Simulation summary

tetragonal Zr4PtAl (space group #97) by r²SCAN => shear modulus μ 21.9 GPa, tensile modulus 62.0 GPa, Poisson's ratio 0.42, ρ 7.93 g/cm^3, K 125 GPa, universal elastic anisotropy (A_U) 2.4
orthorhombic Zr11VO24 (space group #25) by r²SCAN+U => shear modulus μ 56.5 GPa, tensile modulus 154 GPa, Poisson's ratio 0.37, ρ 5.92 g/cm^3, K 185 GPa, universal elastic anisotropy (A_U) 6.0
tetragonal CeMnGe (space group #129) by r²SCAN => shear modulus μ 45.9 GPa, tensile modulus 111 GPa, Poisson's ratio 0.21, ρ 6.77 g/cm^3, K 62.9 GPa, universal elastic anisotropy (A_U) 0.29
Sr3MoO6 (space group R-3) by r²SCAN => shear modulus μ 38 GPa, tensile modulus 100 GPa
tetragonal MgAg6Au (space group #123) by r²SCAN => shear modulus μ 29.0 GPa, tensile modulus 79.4 GPa, Poisson's ratio 0.37, ρ 10.4 g/cm^3, K 101 GPa, universal elastic anisotropy (A_U) 1.9
orthorhombic Ta2Pd3S8 (space group #55) by r²SCAN => shear modulus μ 21.0 GPa, tensile modulus 50.3 GPa, Poisson's ratio 0.20, ρ 5.74 g/cm^3, K 23.2 GPa, universal elastic anisotropy (A_U) 2.5
orthorhombic YSc2As (space group #63) by r²SCAN => shear modulus μ 46.0 GPa, tensile modulus 114 GPa, Poisson's ratio 0.24, ρ 4.50 g/cm^3, K 72.0 GPa, universal elastic anisotropy (A_U) 0.22
triclinic C12H12N4O4Zn (space group #2) by r²SCAN+rVV10 => shear modulus μ 4.2 GPa, tensile modulus 11.3 GPa, Poisson's ratio 0.36, ρ 1.74 g/cm^3, K 12.2 GPa, universal elastic anisotropy (A_U) 4.2
monoclinic Rh7Pt5 (space group #12) by r²SCAN => shear modulus μ 125 GPa, tensile modulus 327 GPa, Poisson's ratio 0.30, ρ 16.3 g/cm^3, K 279 GPa, universal elastic anisotropy (A_U) 0.21
hexagonal NdN (space group #186) by r²SCAN => shear modulus μ 33 GPa, tensile modulus 91 GPa
rhombohedral Zr4Ir3 (space group #166) by r²SCAN => shear modulus μ 52.6 GPa, tensile modulus 143 GPa, Poisson's ratio 0.36, ρ 11.4 g/cm^3, K 170 GPa, universal elastic anisotropy (A_U) 0.30
monoclinic Mn3FeP4 (space group #6) by r²SCAN => shear modulus μ 123 GPa, tensile modulus 280 GPa, Poisson's ratio 0.14, ρ 5.93 g/cm^3, K 127 GPa, universal elastic anisotropy (A_U) 0.18
monoclinic La2ZnIn2 (space group #12) by r²SCAN => shear modulus μ 31.4 GPa, tensile modulus 78.8 GPa, Poisson's ratio 0.26, ρ 6.72 g/cm^3, K 53.6 GPa, universal elastic anisotropy (A_U) 0.34
Li4IrO4 (space group I4/m) by r²SCAN => shear modulus μ 27 GPa, tensile modulus 72 GPa
hexagonal La2AgAuSi2 (space group #187) by r²SCAN => shear modulus μ 44.8 GPa, tensile modulus 115 GPa, Poisson's ratio 0.28, ρ 7.51 g/cm^3, K 84.9 GPa, universal elastic anisotropy (A_U) 0.32
orthorhombic Y3Pt4Zn4 (space group #71) by r²SCAN => shear modulus μ 28.0 GPa, tensile modulus 78.0 GPa, Poisson's ratio 0.39, ρ 10.5 g/cm^3, K 119 GPa, universal elastic anisotropy (A_U) 1.7
BaSrCeZrO6 (space group P21) by r²SCAN => shear modulus μ 63 GPa, tensile modulus 165 GPa
monoclinic WMo4 (space group #12) by r²SCAN => shear modulus μ 133 GPa, tensile modulus 345 GPa, Poisson's ratio 0.30, ρ 12 g/cm^3, K 282 GPa, universal elastic anisotropy (A_U) 0.18
triclinic MnVS3 (space group #2) by r²SCAN => shear modulus μ 36 GPa, tensile modulus 90 GPa
tetragonal Pd3PtAu2 (space group #123) by r²SCAN => shear modulus μ 49.7 GPa, tensile modulus 137 GPa, Poisson's ratio 0.38, ρ 15.9 g/cm^3, K 186 GPa, universal elastic anisotropy (A_U) 0.84
monoclinic CdIn3GeN5 (space group #4) by r²SCAN => shear modulus μ 62 GPa, tensile modulus 164 GPa
monoclinic PbMn(PO4)2 (space group #12) by r²SCAN+U => shear modulus μ 53.4 GPa, tensile modulus 132 GPa, Poisson's ratio 0.24, ρ 5.03 g/cm^3, K 74.1 GPa, universal elastic anisotropy (A_U) 0.78
tetragonal HfIr6InB (space group #123) by r²SCAN => shear modulus μ 138 GPa, tensile modulus 356 GPa
orthorhombic Mn2FeAl (space group #47) by r²SCAN => shear modulus μ 63.4 GPa, tensile modulus 156 GPa, Poisson's ratio 0.23, ρ 6.02 g/cm^3, K 95.0 GPa, universal elastic anisotropy (A_U) 3.4
monoclinic Pt2GaGe (space group #11) by r²SCAN => shear modulus μ 60.8 GPa, tensile modulus 161 GPa, Poisson's ratio 0.32, ρ 13.7 g/cm^3, K 144 GPa, universal elastic anisotropy (A_U) 0.82
Sc8C3ON3 (space group R-3m) by r²SCAN => shear modulus μ 115 GPa, tensile modulus 282 GPa, Poisson's ratio 0.23, ρ 3.95 g/cm^3, K 171 GPa, universal elastic anisotropy (A_U) 0.03
AuBe5 (space group F-43m) by r²SCAN => shear modulus μ 131 GPa, tensile modulus 302 GPa, Poisson's ratio 0.15, ρ 7.09 g/cm^3, K 145 GPa, universal elastic anisotropy (A_U) 0.02
monoclinic Zn2MoO4(SeO3) (space group #4) by r²SCAN => shear modulus μ 21.3 GPa, tensile modulus 55.6 GPa, Poisson's ratio 0.30, ρ 4.53 g/cm^3, K 43.0 GPa, universal elastic anisotropy (A_U) 0.93 [measured: density 4.545 g/cm³ (monoclinic, X-ray density)]
La2PdTe (space group Cmcm) by r²SCAN+rVV10 => shear modulus μ 23.9 GPa, tensile modulus 63.7 GPa, Poisson's ratio 0.33, ρ 7.16 g/cm^3, K 63.5 GPa, universal elastic anisotropy (A_U) 1.1
tetragonal Mg4ZrPt5 (space group #123) by r²SCAN => shear modulus μ 54.0 GPa, tensile modulus 143 GPa, Poisson's ratio 0.32, ρ 12.1 g/cm^3, K 136 GPa, universal elastic anisotropy (A_U) 1.9
monoclinic CoSe2 (space group #12) by r²SCAN => shear modulus μ 63.0 GPa, tensile modulus 156 GPa, Poisson's ratio 0.24, ρ 6.98 g/cm^3, K 95.6 GPa, universal elastic anisotropy (A_U) 0.28 [measured: CoSe2 (Pa-3): density 7.1618 g/cm³ (300 K)]
La5Ga (space group C2/m) by r²SCAN => shear modulus μ 14.7 GPa, tensile modulus 37.5 GPa, Poisson's ratio 0.28, ρ 6.13 g/cm^3, K 27.7 GPa, universal elastic anisotropy (A_U) 1.3